Computed values

At the r²SCAN level, In4Ca [#12] shows an unscreened plasma energy of the conduction electrons of 3.48 eV, a minimum principal-axis bare plasma energy ħω_p,min of 2.88 eV, an energy of the lowest-lying plasmon of 11.32 eV, a plasmonic FOM (−Re ε/Im ε) at 633 nm of 0.21, a fraction of incident sunlight absorbed by an opaque specimen of 34 % and a fraction of daylight transmitted by a 10-nm-thick film of 13 %.